* MgFe₁₂Sn₁₂ (P6/mmm): r2SCAN meta-GGA (remark: the magnetic order is undecided) net moment 29.79 μB/formula unit
* KPrCdSe₃ (Cmcm): DFT (PBEsol) (remark: another spin order may be lower) net moment 2.00 μB per formula unit